crystal; space group; theory; plasma frequency [eV]; rms Fermi velocity [×10⁵ m/s]; resistivity times mean free path [×10⁻¹⁶ Ω m²]; lowest plasma frequency [eV]; highest plasma frequency [eV]; resistivity times mean free path along best axis [×10⁻¹⁶ Ω m²]
Ba2Zn5In; Cmcm, orthorhombic; r²SCAN; 2.91; 3.25; 21.8; 2.39; 3.50; 15.3
Ba2Pd6GaSb; R-3m, rhombohedral; r²SCAN; 1.05; 2.52; 147; 0.81; 1.15; 131
CrTi2S4; C2/m, monoclinic; r²SCAN; 2.05; 3.03; 37.9; 1.24; 2.71; 23.4
BaRu3Ge6; Cmcm, orthorhombic; r²SCAN; 2.57; 3.75; 33.8; 0.62; 3.63; 16.6